DFT results

cubic Ba4O12Pa3Sr (space group Im-3m) / DFT-r2SCAN / E_hull: 44 meV atom⁻¹ / atomization energy per atom: 6.62 eV/atom / total density of states (TDOS) at E_F: 0.66 per eV per atom / Sommerfeld parameter γ from the bare DOS at E_F: 31.2 mJ/(mol K²) / volumetric mass density: 7.00 g/cm3 / SOC-corrected formation energy: -3.476 eV/atom
LaAu4In5 (space group C2/m) / DFT-r2SCAN / E_hull: 75 meV atom⁻¹ / atomization energy per atom: 3.40 eV/atom / total density of states (TDOS) at E_F: 0.44 per eV per atom / Sommerfeld parameter γ from the bare DOS at E_F: 10.4 mJ/(mol K²) / volumetric mass density: 10.06 g/cm3 / SOC-corrected formation energy: -0.446 eV/atom
rhombohedral AsOYZn (space group R-3m) / DFT-r2SCAN / vibrational entropy at 50 K: 10.4 J/(mol K) / vibrational entropy at 100 K: 36.4 J/(mol K) / vibrational entropy at 200 K: 83.2 J/(mol K) / vibrational entropy at 298 K: 117.2 J/(mol K) / vibrational entropy at 600 K: 183.2 J/(mol K) / vibrational entropy at 1000 K: 233.2 J/(mol K)
tetragonal Ga2InTi5 (space group I4/mcm) / DFT-r2SCAN / E_hull: 66 meV atom⁻¹ / atomization energy per atom: 4.29 eV/atom / total density of states (TDOS) at E_F: 0.53 per eV per atom / Sommerfeld parameter γ from the bare DOS at E_F: 10.08 mJ/(mol K²) / volumetric mass density: 5.87 g/cm3
tetragonal Ga2Mn (space group P4/mmm) / r2SCAN, harmonic, at constant volume / harmonic vibrational heat capacity at 298 K calculated with r2SCAN: 71.1 J/(mol K)
In2Te5 (space group I4/m) / PET-OMAD-S (machine-learned potential) / entropy at 298.15 K: 331.45 J/(mol K)
rhombohedral Hf3Pd2Zn7 (space group R-3m) / DFT-r2SCAN / E_hull: 52 meV atom⁻¹ / atomization energy per atom: 3.48 eV/atom / total density of states (TDOS) at E_F: 0.53 per eV per atom / Sommerfeld parameter γ from the bare DOS at E_F: 15.0 mJ/(mol K²) / volumetric mass density: 10.52 g/cm3 / SOC-corrected formation energy: -0.349 eV/atom
B2 FeRh / DFT-r2SCAN / E_hull: 0.0 meV atom⁻¹ / atomization energy per atom: 5.29 eV/atom / total density of states (TDOS) at E_F: 0.86 per eV per atom / Sommerfeld parameter γ from the bare DOS at E_F: 4.04 mJ/(mol K²) / volumetric mass density: 9.84 g/cm3
tetragonal PdPt2Ti5 (space group P-4m2) / DFT-r2SCAN / E_hull: 0.0 meV atom⁻¹ / atomization energy per atom: 5.62 eV/atom / total density of states (TDOS) at E_F: 0.74 per eV per atom / Sommerfeld parameter γ from the bare DOS at E_F: 14.00 mJ/(mol K²) / volumetric mass density: 9.79 g/cm3 / SOC-corrected formation energy: -0.760 eV/atom
orthorhombic AcAl5Rh2 (space group Immm) / DFT-r2SCAN / E_hull: 0.0 meV atom⁻¹ / atomization energy per atom: 4.86 eV/atom / total density of states (TDOS) at E_F: 0.40 per eV per atom / Sommerfeld parameter γ from the bare DOS at E_F: 7.44 mJ/(mol K²) / volumetric mass density: 6.24 g/cm3 / SOC-corrected formation energy: -0.817 eV/atom
monoclinic NiSe6Ta2 (space group C2/m) / r2SCAN+rVV10 / E_hull: 10 meV atom⁻¹ / atomization energy per atom: 4.95 eV/atom / total density of states (TDOS) at E_F: 0.18 per eV per atom / Sommerfeld parameter γ from the bare DOS at E_F: 3.78 mJ/(mol K²) / volumetric mass density: 7.55 g/cm3 / SOC-corrected formation energy: -0.752 eV/atom
orthorhombic P2V3 (space group Pnma) / DFT-r2SCAN / E_hull: 39 meV atom⁻¹ / atomization energy per atom: 5.04 eV/atom / total density of states (TDOS) at E_F: 0.62 per eV per atom / Sommerfeld parameter γ from the bare DOS at E_F: 7.30 mJ/(mol K²) / volumetric mass density: 5.50 g/cm3
Ba8PdPt4 (space group Cm) / DFT-r2SCAN / E_hull: 33 meV atom⁻¹ / atomization energy per atom: 4.01 eV/atom / total density of states (TDOS) at E_F: 0.52 per eV per atom / Sommerfeld parameter γ from the bare DOS at E_F: 15.9 mJ/(mol K²) / volumetric mass density: 6.62 g/cm3 / SOC-corrected formation energy: -0.652 eV/atom
tetragonal F4Mn (space group I41/a) / r2SCAN+U / vibrational entropy at 50 K: 7.5 J/(mol K) / vibrational entropy at 100 K: 27.0 J/(mol K) / vibrational entropy at 200 K: 68.5 J/(mol K) / vibrational entropy at 298 K: 103.5 J/(mol K) / vibrational entropy at 600 K: 178.5 J/(mol K) / vibrational entropy at 1000 K: 239.5 J/(mol K)
Y2Ge2O7 (space group P43212) / r2SCAN, harmonic / band-edge frequency ratio f_upper/f_lower of the first phononic bandgap calculated with r2SCAN (1 if no gap exists): 1.22 / E_ZPE (r2SCAN): 70.4 meV atom⁻¹ / vibrational entropy S_vib at 298 K (r2SCAN): 211 J/(mol K)
cubic SiTa (space group P213) / PET-OMAD-S (machine-learned potential) / wavenumber of the lowest-lying optical phonon at the Brillouin zone centre (negative if imaginary): 109.6 cm⁻¹ / average linear CTE at 300 K: 6.550 ppm/K / mean Gruneisen parameter ⟨γ⟩ (300 K): 1.539 / isobaric heat capacity C_p at T = 300 K: 45.30 J/(mol K) / entropy at 298.15 K: 57.36 J/(mol K)
tetragonal As2In4PSb (space group I-4) / DFT-PBEsol / wavenumber of the lowest-lying optical phonon at the Brillouin zone centre (negative if imaginary): 46.73 cm⁻¹ / average linear CTE at 300 K: 4.575 ppm/K / mean Gruneisen parameter ⟨γ⟩ (300 K): 0.547 / isobaric heat capacity C_p at T = 300 K: 189.60 J/(mol K) / entropy at 298.15 K: 310.80 J/(mol K)
orthorhombic B4Mg (space group Pnma) / r2SCAN+rVV10, quasi-harmonic to first order, at constant pressure, with the electrons' part, if any / heat capacity at constant pressure at 300 K (r2SCAN): 70.0 J/(mol K) [observed: heat capacity = 70.17 J/(mol K) (298 K)]
monoclinic Co5Pd (space group C2/m) / DFT-r2SCAN / E_hull: 60 meV atom⁻¹ / atomization energy per atom: 4.57 eV/atom / total density of states (TDOS) at E_F: 0.78 per eV per atom / Sommerfeld parameter γ from the bare DOS at E_F: 11.04 mJ/(mol K²) / volumetric mass density: 9.55 g/cm3
tetragonal NiRu2W (space group P4/mmm), uniaxial strain ∥ [001]: -2% / PBEsol+DMFT / electronic specific heat coefficient: 6.376 mJ/(mol K²)
Tb2Ni3Si5 (space group Ibam) / DFT-r2SCAN / E_hull: 0.0 meV atom⁻¹ / total density of states (TDOS) at E_F: 0.24 per eV per atom / Sommerfeld parameter γ from the bare DOS at E_F: 5.6 mJ/(mol K²) / volumetric mass density: 7.07 g/cm3
Ni–Cu–Si glass (63 at.% Ni, 9 at.% Cu and 28 at.% Si) / DFT-r2SCAN (remark: a learned potential made the glass; some cells are partly ordered) / vibrational entropy at 300 K: 3.34 k_B per atom / zero-point energy: 41.8 meV atom⁻¹
tetragonal Al2Co3Ti5 (space group P4/mmm) / PBEsol+DMFT / electronic specific heat coefficient: 40.09 mJ/(mol K²)
tetragonal Al4Ga3Sr2Zn (space group P-4m2) / DFT-r2SCAN / E_hull: 31 meV atom⁻¹ / atomization energy per atom: 3.19 eV/atom / total density of states (TDOS) at E_F: 0.22 per eV per atom / Sommerfeld parameter γ from the bare DOS at E_F: 5.2 mJ/(mol K²) / volumetric mass density: 4.42 g/cm3